Calculated properties

Formula  Symmetry  Theory  ρ × λ parallel to the c axis [10⁻¹⁶ Ω m²]
RhCu4  I4/mmm  r²SCAN  10.95